Computed values

formula & symmetry & case & theory & result & observed \\
\hline
L12 Pt$_3$Cd & - & - & DFT (PBE) & density of states within about 0.4 eV of the Fermi energy 0.842 states/eV per atom & - \\
Pt$_2$SSe$_3$ & Pm & - & DFT (PBEsol) & density of states within about 0.4 eV of the Fermi energy 0.241 states/eV per atom & - \\
Nb$_2$InC MAX phase & - & - & r2SCAN meta-GGA & density of states within about 0.4 eV of the Fermi energy 0.426 states/eV per atom & - \\
Al$_2$Cd & I4/mmm & neutral Al-on-Cd antisite (Al$_\text{Cd}$), 27-atom cell & DFT (PBEsol) & density of states within about 0.4 eV of the Fermi energy 0.393 states/eV per atom & - \\
alpha-MoB$_2$ & P6/mmm & - & r2SCAN meta-GGA & density of states within about 0.4 eV of the Fermi energy 0.465 states/eV per atom & - \\
D022 TiAl$_3$ & - & - & DFT (PBEsol) & density of states within about 0.4 eV of the Fermi energy 0.443 states/eV per atom; VRH shear modulus G 92.53 GPa; isotropic Young's modulus in the Voigt–Reuss–Hill (VRH) scheme 217.5 GPa; elastic stiffness constant C$_{11}$ 201.4 GPa; elastic stiffness constant C$_{12}$ 91.10 GPa; elastic stiffness constant C$_{13}$ 47.72 GPa & shear modulus = 93 GPa (tI8, polycrystal, average of single-crystal constants), Young's modulus = 215 GPa, C11 = 217.7 GPa (tetragonal, single crystal), C12 = 57.7 GPa (tetragonal, single crystal), C13 = 45.5 GPa (tetragonal, single crystal) \\
rock-salt HfC & Fm-3m & - & r2SCAN meta-GGA & density of states within about 0.4 eV of the Fermi energy 0.125 states/eV per atom & - \\
Hf$_2$Zr$_2$CN$_3$ & R3m & - & SCAN & density of states within about 0.4 eV of the Fermi energy 0.277 states/eV per atom & - \\